First-principles data

Calculations on trigonal ZrHf2Se4Te2 [P3m1] with r2SCAN+D3(BJ) yield a volume of 27.1 Å^3/atom.
Calculations on electrons in MgZn2WN4 [I-42m] with HSE06 + spin-orbit coupling yield a Seebeck coefficient at room temperature and a carrier concentration of 1e+18 cm⁻³ of -464 μV K⁻¹, a Seebeck coefficient at room temperature and a carrier concentration of 1e+19 cm⁻³ of -270 μV K⁻¹, a Seebeck coefficient at room temperature and a carrier concentration of 1e+20 cm⁻³ of -106 μV K⁻¹ and a Seebeck coefficient at room temperature and a carrier concentration of 1e+21 cm⁻³ of -45 μV K⁻¹.